DFT results

We ran r2SCAN+D3(BJ) on Ca$_2$Al$_2$S$_5$ (P$\bar{3}$m1, No. 164) and found that its unit cell volume (9 atoms) is 199.7 Å³.

When BaIn$_2$ZrCl$_8$ (P2/m, No. 10) is calculated with r2SCAN+rVV10, the unit cell volume is 371.6 Å³ and the number of formula units Z is 1.

When TeSeO (P21) is calculated with r2SCAN+rVV10, the volume of the unit cell (Z = 8) is 598.1 Å³.

We ran rev-vdW-DF2 on dilithium oxide (P$\bar{3}$m1, No. 164) and found that its unit cell volume (3 atoms) is 32.19 Å³.